{"formula": "CeTi2N4", "sg": "Cmcm", "xc": "GGA-PBE", "density [g/cm³]": 6.11, "energy above competing phases [meV/atom]": 54, "cohesive energy [eV/atom]": 6.53, "states at Fermi level [per eV per atom]": 0.10}
{"formula": "MgSbAs", "sg": "I212121", "xc": "r2SCAN+rVV10", "density [g/cm³]": 4.56, "energy above competing phases [meV/atom]": 110, "cohesive energy [eV/atom]": 2.89}
{"formula": "RbMn3O6", "sg": "C2/m", "xc": "r2SCAN meta-GGA", "density [g/cm³]": 4.72, "energy above competing phases [meV/atom]": 9, "cohesive energy [eV/atom]": 4.82}
{"formula": "GdI2 (gadolinium(II) iodide)", "sg": "P2/c", "xc": "r2SCAN+rVV10", "density [g/cm³]": 6.20, "cohesive energy [eV/atom]": 3.84, "states at Fermi level [per eV per atom]": 0.568}